* Y2CH2 in P-3m1: r2SCAN meta-GGA rigidity modulus 70.7 GPa, Young modulus 171 GPa, Poisson coefficient 0.21, mass density 4.56 g/cm³, bulk modulus of elasticity 98.5 GPa, universal elastic anisotropy index 0.07
* hexagonal ScRuSi: r2SCAN meta-GGA rigidity modulus 108 GPa, Young modulus 267 GPa